First-principles data

padmaite (BiPdSe) by r2SCAN+rVV10 -> modulus of elasticity in shear 32 GPa, Young modulus 87 GPa
Sc5Pd6Al (Immm, no. 71) by r2SCAN meta-GGA -> Sc 3d partial density of states at the Fermi level per eV per Sc atom 0.63, Pd 4d partial density of states at the Fermi level per eV per Pd atom 0.20, Al 3p partial density of states at the Fermi level per eV per Al atom 0.51
Na4Tl3AgO8 (C2/m, no. 12) by r2SCAN meta-GGA -> electron m* (∥ b) 1.1 m₀, effective mass of electrons at an angle of 2° to the crystallographic c axis 1.9 m₀, CB effective mass m_e* at 2° from the a* direction 13 m₀
K2NiNp3O12 (C2/m, no. 12) by r2SCAN meta-GGA -> E_hull 83 meV atom⁻¹, E_coh per atom 5.47 eV atom⁻¹, volumetric mass density 5.61 g/cm3, formation enthalpy with spin-orbit coupling -2.549 eV atom⁻¹
P42/nmc HfO2 (001) with a Cmcm CaSO4 (010) overlayer, lattice match 3 by r2SCAN+rVV10 -> W_sep 0.734 J m-2, d_min (film–substrate) 2.44 Å, dipole potential step across the interface -0.494 eV
Sr2BiScO6 (P21/c), at 300 K by r2SCAN meta-GGA -> median mean free path of heat-carrying phonons 55 nm, median group velocity of heat-carrying phonons 3.1 km s⁻¹, median heat-carrier lifetime 13 ps
NaCaLaF6 (P3), -2% biaxial strain in the (0001) plane by DFT (PBEsol) -> lowest optical phonon frequency at Γ (imaginary shown as negative) 96.33 1/cm, one-third of the trace of the high-frequency dielectric tensor 2.524, isotropically averaged refractive index n(λ → ∞) 1.589, signed birefringence (n_ε − n_ω) 0.028
Ga2STe2 (Imm2), (100) surface, 6.2 Å film by r2SCAN+SOC (remark: doubtful: it includes the strain energy of another functional's geometry) -> surface energy 0.4 J m-2
M'-lutetium tantalate, Va_O defect, Wyckoff site 4g, x = 0.27, y = 0.43, z = -0.0 by r2SCAN with HSE06 band edges (remark: further charges may be stable) -> trap level E_t − E_v (2+/0) 3.79 eV, trap depth E_c − E_t (2+/0) 1.96 eV, trap level E_t − E_v (0/1−) 4.93 eV, trap depth E_c − E_t (0/1−) 0.83 eV, trap level E_t − E_v (1−/2−) 5.25 eV, trap depth E_c − E_t (1−/2−) 0.50 eV
CaNiPtGe2 (I-4m2) by r2SCAN meta-GGA -> modulus of elasticity in shear 29.8 GPa, Young modulus 81.4 GPa, ν 0.37, volumetric mass density 8.26 g/cm3, incompressibility K 101 GPa, universal anisotropic index 2.8
In2TeO6 (Pnnm) by r2SCAN shifted to the HSE06 gap -> photon energy at which the direct absorption coefficient reaches 1 μm⁻¹ 4.07 eV, calculated absorption onset energy minus bandgap 0.67 eV, photon energy at which the direct absorption coefficient reaches 10 μm⁻¹ 4.81 eV, direct optical absorption coefficient α at λ = 589 nm 0.00 per μm, ideal PCE at 0.5 μm absorber thickness (direct transitions only) 0.1 %
WNi6Al (P4/mmm, no. 123) by r2SCAN meta-GGA -> optical dielectric constant (real part, 633 nm) -8.7, optical dielectric constant (imaginary part, 633 nm) 37
CaSc3Ni8 (R3m, no. 160) by r2SCAN meta-GGA -> occupation n_3d per Sc atom 2.0, band center ε_3d − E_F of occupied Sc states -2.26 eV, occupation n_3d per Ni atom 8.9, band center ε_3d − E_F of occupied Ni states -1.96 eV
ScSbO4 (Cmmm, no. 65), 300 K by r2SCAN meta-GGA -> wavenumber below which vibrational modes carry 50% of the heat current 108 1/cm, wavenumber below which vibrational modes carry 90% of the heat current 291 1/cm
ε-molybdenum trioxide by DFT (PBEsol) -> modulus of elasticity in shear 24 GPa, Young modulus 57 GPa
BaCaLa2O5 (Immm) by MACE-MPA-0 (machine-learned potential) (remark: without LO-TO splitting) -> highest optical phonon frequency at Γ 656 1/cm
Li3PtGaGe (P3m1) by r2SCAN meta-GGA -> magnetization M 0.0 μ_B/atom
Zr2MoRu5B2 (P4/mbm, no. 127) by r2SCAN meta-GGA -> occupation n_2p per B atom 2.5, band center ε_2p − E_F of occupied B states -4.38 eV
ScCoGe2 (Pbam, no. 55) by r2SCAN meta-GGA -> average QTAIM atomic volume of Sc 10.8 Å³, average QTAIM atomic volume of Co 13.0 Å³, average QTAIM atomic volume of Ge 18.6 Å³
Mg14ZnVO16 (Pmmm, no. 47) by r2SCAN meta-GGA -> T_ord (mean field) 198 K, Weiss constant θ -196 K, bandwidth of the spin-wave dispersion 35 meV, max. magnon speed 22 km s⁻¹
Mg2NbN3 (C2/c, no. 15) by r2SCAN meta-GGA -> elastic constant C44 59.1 GPa, elastic constant C55 110 GPa, elastic constant C66 110 GPa, elastic constant C15 11.8 GPa, elastic constant C25 14.4 GPa, elastic constant C35 -56.2 GPa
RuGaGe (F-43m, no. 216) by DFT (PBEsol) (remark: without LO-TO splitting) -> highest optical phonon frequency at Γ 187 1/cm
C12H16Br2CuN4O4 (P21/c) by r2SCAN+rVV10 -> formation enthalpy -0.4 eV atom⁻¹
BaAu10Sn (Pmmm, no. 47) by r2SCAN meta-GGA -> absorptive part of the interband relative permittivity at 3 eV 9.4, absorptive part of the interband relative permittivity at 5 eV 5.3
Cs2SnSe3 (C2/m, no. 12) by r2SCAN+rVV10 -> volumetric mass density 4.37 g/cm3, E_compound − E_competing phases -29 meV atom⁻¹, E_coh per atom 3.28 eV atom⁻¹
Y3CuSe6 (P21/m, no. 11) by r2SCAN shifted to the HSE06 gap -> zero-frequency electronic refractive index 3.33, electronic dielectric constant 11.1, long-wavelength birefringence 1.498, birefringence (λ = 589 nm) 0.207, photon energy at which the direct absorption coefficient reaches 1 μm⁻¹ 1.56 eV
Mg2Co3Ga (R-3m) by HSE06 hybrid DFT -> near-Fermi-level density of states (DOS, window half-width ≈ 0.2 eV) 0.201 states/eV per atom, spin polarization near the Fermi level 32.02 %, largest atomic spin magnetic moment 2.019 Bohr magnetons
K2Ru(SO4)2·6H2O (P21/c, no. 14) by r2SCAN meta-GGA -> Ru quadrupolar coupling constant C_Q (absolute value) 37.0 MHz, highest ν_NQR(Ru) 10.7 MHz, V_zz(S) -0.65 ×10²¹ V/m², (V_xx − V_yy)/V_zz at the S site 0.58, S quadrupolar coupling constant C_Q (absolute value) 1.08 MHz, highest ν_NQR(S) 0.571 MHz
CdInSbTe (R3m, no. 160), holes by r2SCAN with spin–orbit coupling (remark: The undoped crystal's own electrons and holes change the coefficient by 10 μV/K or more up to 10¹⁸ per cm³ at 600 K and up to 10¹⁹ at 900 K, and the second set's often at heavier doping and lower temperature too. Those values, of which some even have their sign reversed, hang on the gap, and on giving electrons and holes the same relaxation time. r2SCAN usually makes a gap too narrow. HSE06 gives these bands a gap of 0.55 eV) -> maximum power factor divided by relaxation time at 300 K with a Seebeck coefficient magnitude of at least 100 μV/K 4.1 ×10¹⁰ W/(m K² s)
Mg2Sc2Cu3Zn (P-4m2, no. 115) by DFT-LDA -> formation enthalpy -0.2 eV atom⁻¹
C2/m AlWO4 (20-1) with a P63/mmc V2AlC (10-10) overlayer by r2SCAN+rVV10 (remark: this method failed a lab check: work of separation) -> W_sep 1.59 J m-2
hafnium digermanide (Cmcm, no. 63), As as a dilute alloying solute by r2SCAN meta-GGA (remark: it replaces Ge; with a chemical potential of -0.06 eV for the replaced atom) -> E_sol relative to the pure solute element -0.04 eV